formula & space group & method & result \\
\hline
RbAsF$_4$ & P2$_1$ & r2SCAN meta-GGA & unit-cell volume 219.6 Å³; number of formula units Z 2 \\
ZrHfK$_2$O$_6$ & Cm & DFT (PBEsol) & unit-cell volume 283.3 Å³; number of atoms in the cell 20; volume per atom 14.17 Å³ \\
Co3O2(TeO3) & P1 & r²SCAN+U+rVV10 & unit-cell volume (54 atoms) 669.1 Å³; volume per atom 12.39 Å³ \\
InGaAl3P5 & Imm2 & GFN1-xTB (tight binding) & unit-cell volume (20 atoms) 449.9 Å³ \\
RuCoVSi & F$\bar{4}$3m & r2SCAN meta-GGA & unit-cell volume (Z = 4) 194.9 Å³ \\
Sc$_2$Se$_3$ & Immm & DFT (PBEsol) & unit-cell volume (Z = 2) 235.4 Å³ \\
AlMgZr$_8$ & P4/m & HSE06 hybrid DFT & unit-cell volume (Z = 1) 223.0 Å³ \\
monoclinic Ho$_{2}$FeSi$_{2}$ & C2/m & DFT (PBE) & unit-cell volume (20 atoms) 372.2 Å³ \\
TiNi2Sn & Fm-3m & HSE06 hybrid DFT & unit-cell volume 222.0 Å³; number of formula units Z 4 \\
Sc4InN5 & Immm & r2SCAN meta-GGA & unit-cell volume (20 atoms) 232.7 Å³ \\
Ir$_3$Nb$_2$Mg & P4/mmm & PET-OMAD-S (machine-learned potential) & unit-cell volume (Z = 1) 92.25 Å³ \\
MgTe & I-43m & r²SCAN+rVV10 & unit-cell volume (Z = 8) 670.4 Å³ \\
Bi$_2$LaO$_4$Br & P4/mmm & r²SCAN+D4 & unit-cell volume 146.5 Å³; number of formula units Z 1; volume per atom 18.31 Å³ \\
Cu$_2$SrSiSe$_4$ & I$\bar{4}$2m & HISS & unit-cell volume 369.4 Å³; number of formula units Z 2; volume per atom 23.09 Å³ \\
Tl$_4$TeSe$_4$ & C2/m & r²SCAN+rVV10 & unit-cell volume 522.9 Å³; number of formula units Z 2; volume per atom 29.05 Å³ \\
AlGaP$_2$ & P3m1 & DFT (PBEsol) & unit-cell volume 246.7 Å³; number of formula units Z 3 \\
CaF2-type Al$_2$Pt & - & r2SCAN meta-GGA & unit-cell volume 205.9 Å³; number of formula units Z 4 \\
VTiC & I$\bar{4}$2d & r2SCAN meta-GGA & unit-cell volume (Z = 8) 288.0 Å³ \\
Au$_3$B$_7$O$_{13}$Cl & F$\bar{4}$3c & r2SCAN meta-GGA & unit-cell volume (Z = 8) 1903 Å³ \\
LuInSe2 & R3m & r2SCAN meta-GGA & unit-cell volume (hexagonal axes) 331.1 Å³; number of atoms in the cell 12 \\
CoNi$_7$OSe$_{15}$ & P1 & r2SCAN meta-GGA & unit-cell volume 433.0 Å³; number of atoms in the cell 24; volume per atom 18.04 Å³ \\
WNa$_5$SbSe$_2$S$_6$ & P2 & r2SCAN meta-GGA & unit-cell volume 780.6 Å³; number of atoms in the cell 30 \\
AlCo & C2/m & DFT (PBE) & unit-cell volume 145.1 Å³; number of formula units Z 6 \\
WC-type MoN & P$\bar{6}$m2 & DFT (PBE) & unit-cell volume 20.57 Å³; number of formula units Z 1 \\
CuCoSrGe$_2$ & I$\bar{4}$m2 & MACE-MPA-0 (machine-learned potential) & unit-cell volume 184.6 Å³; number of atoms in the cell 10 \\
GdBi15Te16Se16 & P1 & r²SCAN+rVV10 & unit-cell volume (48 atoms) 1512 Å³; volume per atom 31.51 Å³ \\
BaB$_2$C$_4$ & Cmcm & r²SCAN+rVV10 & unit-cell volume 373.2 Å³; number of formula units Z 4 \\
PtSeO$_4$ & Cmcm & DFT (PBEsol) & unit-cell volume (Z = 4) 281.1 Å³; volume per atom 11.71 Å³ \\
Al$_2$Ga$_2$PAs$_3$ & Fmm2 & GFN1-xTB (tight binding) & unit-cell volume (32 atoms) 719.1 Å³ \\
orthorhombic LaGaO3 & Pnma & CHGNet 0.3.0+D3(BJ) (machine-learned potential) & unit-cell volume (20 atoms) 239.7 Å³ \\
PtRh$_4$Si$_2$ & R$\bar{3}$m & MACE-MPA-0 (machine-learned potential) & unit-cell volume (hexagonal axes) 304.8 Å³; number of formula units Z 3; volume per atom 14.51 Å³ \\
In4SiS4 & Cc & DFT (PBEsol) & unit-cell volume (36 atoms) 878.0 Å³; volume per atom 24.39 Å³ \\